Computed values

Formula  Symmetry  Theory  Result
ScFeC2  P4/nmm, tetragonal  r²SCAN  average Bader volume of Sc 9.3 Å³; average Bader volume of Fe 10.3 Å³; average Bader volume of C 10.9 Å³
FePSe  P21/c  r²SCAN  average Bader volume of Fe 9.9 Å³; average Bader volume of P 15.1 Å³; average Bader volume of Se 18.6 Å³
Cu3OF5  P-1, triclinic  r²SCAN  average Bader volume of Cu 8.6 Å³; average Bader volume of O 12.4 Å³; average Bader volume of F 11.9 Å³
La4Bi4O3S8F  I-42m  r2SCAN+rVV10  average Bader volume of La 19.2 Å³; average Bader volume of Bi 23.4 Å³; average Bader volume of O 12.7 Å³; average Bader volume of S 28.0 Å³; average Bader volume of F 11.4 Å³
HoZnPO  R-3m  r²SCAN  average Bader volume of Ho 14.1 Å³; average Bader volume of Zn 12.8 Å³; average Bader volume of P 23.7 Å³; average Bader volume of O 14.0 Å³
RaLa2Br8  C2/m, monoclinic  r2SCAN+rVV10  average Bader volume of Ra 32.2 Å³; average Bader volume of La 21.1 Å³; average Bader volume of Br 34.5 Å³
Sc6Sb2Te3Se  C2/m  r²SCAN  average Bader volume of Sc 12.4 Å³; average Bader volume of Sb 37.8 Å³; average Bader volume of Te 38.4 Å³; average Bader volume of Se 30.9 Å³
RbMnPaS3  Cmcm  r2SCAN+rVV10  average Bader volume of Rb 27.3 Å³; average Bader volume of Mn 13.3 Å³; average Bader volume of Pa 20.2 Å³; average Bader volume of S 30.4 Å³
MnFeZnGa  I-4m2  r²SCAN  average Bader volume of Mn 11.9 Å³; average Bader volume of Fe 12.8 Å³; average Bader volume of Zn 13.0 Å³; average Bader volume of Ga 14.5 Å³
TiNb2  I4/mmm, tetragonal  r²SCAN  average Bader volume of Ti 12.8 Å³; average Bader volume of Nb 20.1 Å³
Pd3Ag2Se2  C2/m, monoclinic  r²SCAN  average Bader volume of Pd 16.4 Å³; average Bader volume of Ag 17.6 Å³; average Bader volume of Se 19.8 Å³
Pd8Si  I4/mmm, tetragonal  r²SCAN  average Bader volume of Pd 14.9 Å³; average Bader volume of Si 12.0 Å³
SrLa2Te4  I-42d, tetragonal  r2SCAN+rVV10  average Bader volume of Sr 19.6 Å³; average Bader volume of La 23.3 Å³; average Bader volume of Te 41.3 Å³
TaNbPtAu  P4mm, tetragonal  r²SCAN  average Bader volume of Ta 14.9 Å³; average Bader volume of Nb 15.0 Å³; average Bader volume of Pt 19.4 Å³; average Bader volume of Au 19.3 Å³
Sr5TaN4F2  Amm2, orthorhombic  r²SCAN  average Bader volume of Sr 19.2 Å³; average Bader volume of Ta 12.9 Å³; average Bader volume of N 20.0 Å³; average Bader volume of F 15.4 Å³
La3BiO2  I4/mmm, tetragonal  r²SCAN  average Bader volume of La 23.1 Å³; average Bader volume of Bi 47.4 Å³; average Bader volume of O 13.5 Å³
Ta6W5Cr  Immm  r²SCAN  average Bader volume of Ta 15.0 Å³; average Bader volume of W 19.2 Å³; average Bader volume of Cr 13.4 Å³
Y2Ag3Zn  Fmmm  r²SCAN  average Bader volume of Y 16.7 Å³; average Bader volume of Ag 25.0 Å³; average Bader volume of Zn 20.1 Å³
K2MgCrF6  I4/mmm, tetragonal  r2SCAN+U  average Bader volume of K 18.0 Å³; average Bader volume of Mg 4.4 Å³; average Bader volume of Cr 10.1 Å³; average Bader volume of F 14.3 Å³
UAsTe  I4/mmm, tetragonal  r²SCAN  average Bader volume of U 21.2 Å³; average Bader volume of As 23.4 Å³; average Bader volume of Te 33.5 Å³
Sc8MgIr2  C2/m  r²SCAN  average Bader volume of Sc 15.4 Å³; average Bader volume of Mg 39.4 Å³; average Bader volume of Ir 40.2 Å³
PbV2O6  C2/m  r2SCAN+rVV10  average Bader volume of Pb 20.3 Å³; average Bader volume of V 7.1 Å³; average Bader volume of O 14.7 Å³
ScNi4Zn  F-43m, cubic  r²SCAN  average Bader volume of Sc 10.1 Å³; average Bader volume of Ni 12.8 Å³; average Bader volume of Zn 13.4 Å³
La4Ru2Zn3  C2/m  r²SCAN  average Bader volume of La 28.2 Å³; average Bader volume of Ru 23.4 Å³; average Bader volume of Zn 21.1 Å³
NaIr4S8  Cm  r²SCAN  average Bader volume of Na 10.8 Å³; average Bader volume of Ir 15.6 Å³; average Bader volume of S 20.1 Å³
Cu3ZnCr8Se16  R3m  r²SCAN  average Bader volume of Cu 14.9 Å³; average Bader volume of Zn 14.6 Å³; average Bader volume of Cr 10.6 Å³; average Bader volume of Se 26.3 Å³
Y2Zn2Ga  Cmmm, orthorhombic  r²SCAN  average Bader volume of Y 17.0 Å³; average Bader volume of Zn 21.1 Å³; average Bader volume of Ga 28.7 Å³
La2Ag3AuAl4  P-4m2, tetragonal  r²SCAN  average Bader volume of La 23.2 Å³; average Bader volume of Ag 28.3 Å³; average Bader volume of Au 29.9 Å³; average Bader volume of Al 12.7 Å³
Fe4Co8Ga3Si  R-3m, rhombohedral  r²SCAN  average Bader volume of Fe 10.4 Å³; average Bader volume of Co 11.6 Å³; average Bader volume of Ga 11.5 Å³; average Bader volume of Si 11.7 Å³
C7H6ClNO5  P-1, triclinic  r2SCAN+rVV10  average Bader volume of C 9.2 Å³; average Bader volume of H 3.7 Å³; average Bader volume of O 16.5 Å³; average Bader volume of N 6.5 Å³; average Bader volume of Cl 28.7 Å³
C18H17NO4  P-1, triclinic  r2SCAN+rVV10  average Bader volume of C 9.4 Å³; average Bader volume of H 6.8 Å³; average Bader volume of O 16.1 Å³; average Bader volume of N 10.4 Å³
ZrTi4In  Cmmm, orthorhombic  r²SCAN  average Bader volume of Zr 19.8 Å³; average Bader volume of Ti 16.5 Å³; average Bader volume of In 27.8 Å³